Simulation summary

[r²SCAN+rVV10] Nb₂Cs₃OCl₁₀ [I4/mmm]: ΔH_f = -2.1 eV/atom
[r²SCAN+U+rVV10] TiGaRb₂Cl₆ [C2/m]: ΔH_f = -1.8 eV/atom
[PBEsol] Na₃HF₂ [P3̄m1]: ΔH_f = -1.9 eV/atom
[PET-OMAD-S (machine-learned potential)] Nb₄Zr [R3̄m]: ΔH_f = 0.0 eV/atom
[r2SCAN] Zn₂RhHf₃ [P4/mmm]: ΔH_f = -0.4 eV/atom
[r²SCAN+rVV10] tetragonal AuCsBr₃ perovskite [I4/mmm]: ΔH_f = -1.0 eV/atom
[r²SCAN+rVV10] ZrBaK₅As₄ [Cc]: ΔH_f = -0.8 eV/atom
[r2SCAN] AlSrSbO₅ [C2/c]: ΔH_f = -2.6 eV/atom
[MS1] Cu2SiTe3 [Imm2] (remark: doubtful: it includes the strain energy of another functional's geometry): ΔH_f = -0.1 eV/atom
[r²SCAN+rVV10] NdCsGeI₆ [P312]: ΔH_f = -1.2 eV/atom
[r2SCAN] Zn₂₀Rh₂Dy [Fd3̄m]: ΔH_f = -0.3 eV/atom
[LDA] Au₃Ta [Pmmn] (remark: doubtful: it includes the strain energy of another functional's geometry): ΔH_f = -0.1 eV/atom
[r²SCAN+U] CsCo2PuBr8 [R-3]: ΔH_f = -1.3 eV/atom
[r2SCAN] NiSmGe₂ [Cmcm]: ΔH_f = -0.8 eV/atom
[r2SCAN] HfZr3Nb4N4 [I4mm]: ΔH_f = -1.3 eV/atom
[HSE06+D3] LiGe₃SbTe₅ [R3m]: ΔH_f = -0.2 eV/atom
[r2SCAN] Al₂Co₄MnSc [R3̄m]: ΔH_f = -0.4 eV/atom
[HSE06] Pd₂RhNiMg₄Sb₄ [I222] (remark: doubtful: it includes the strain energy of another functional's geometry): ΔH_f = -0.6 eV/atom
[r2SCAN] Sn₂PdY [P4/nmm]: ΔH_f = -0.7 eV/atom
[r²SCAN+U] triple perovskite Ta₂NiSr₃O₉: ΔH_f = -3.1 eV/atom
[r2SCAN] Sr5V6O18 [Cmmm]: ΔH_f = -2.9 eV/atom
[PBEsol] Sn₄Ir [P4/nbm]: ΔH_f = -0.2 eV/atom
[r²SCAN+rVV10] AgZn3Pd(PO4)3 [C2/c]: ΔH_f = -1.9 eV/atom
[r2SCAN] Cu2SnSeS2 [Cmc21]: ΔH_f = -0.4 eV/atom